Computed values

Task: estimate the DFT (r2SCAN) result for RbCO2N4 [C2/c].
Answer: highest phonon frequency 1477 cm-1, highest longitudinal phonon frequency at gamma 1470 cm-1, mean phonon frequency 605 cm-1, Debye temperature of the mean phonon frequency 1161 K, widest phonon gap 175 cm-1 and zero point energy 112.6 meV/atom